* LaNiCuAl (R3m), (10-11) surface, ending in Al over Ni and, on the other side, ending in Cu over La: DFT (r2SCAN) average surface energy 1.44 J m⁻², mean tensile surface stress τ (in-plane average) 1.4 N/m
* BrSeV (C2/m): r²SCAN+rVV10 V–Se nearest-neighbor distance 2.41 Å, V–Br nearest-neighbor distance 2.65 Å